Computed values

Crystal  Symmetry  Functional  Colour CIELAB (L*)  Colour CIELAB (a*)  Colour CIELAB (b*)  Colour CIELAB (C*)
La12Ni6Al  Im-3, cubic  r2SCAN  80  0.00  4  4